Calculations on HfCo₄In (F4̄3m) with r2SCAN meta-GGA yield an imaginary dielectric function ε_2 (interband only) at 0.5 eV of 39, an imaginary dielectric function ε_2 (interband only) at 0.75 eV of 45, an imaginary dielectric function ε_2 (interband only) at 1 eV of 43, an imaginary dielectric function ε_2 (interband only) at 1.25 eV of 36, an imaginary dielectric function ε_2 (interband only) at 1.5 eV of 39 and an imaginary dielectric function ε_2 (interband only) at 2 eV of 30.